Compound	Symmetry	Functional	Remark	Pugh's ratio B/G	Longitudinal wave velocity [km s⁻¹]	Transverse acoustic velocity [km s⁻¹]	Average sound velocity [km s⁻¹]	Debye temperature (ΘD) [K]	Minimum phonon thermal conductivity [W/m·K]
NbVB3	Cmcm	DFT (r2SCAN)	metallic, and in good metals electrons carry most of the heat	1.26	9.70	6.03	6.64	945	2.8
LaYCo4P4	P4/mmm	DFT (r2SCAN)	metallic, and in good metals electrons carry most of the heat	1.57	6.11	3.58	3.97	481	1.2
Y2RuPtAl4	Amm2	DFT (r2SCAN)	metallic, and in good metals electrons carry most of the heat	2.08	4.98	2.69	3.01	335	0.81
Mn2Te2Se	R-3m	r2SCAN+rVV10	metallic, and in good metals electrons carry most of the heat	2.32	3.01	1.58	1.76	181	0.41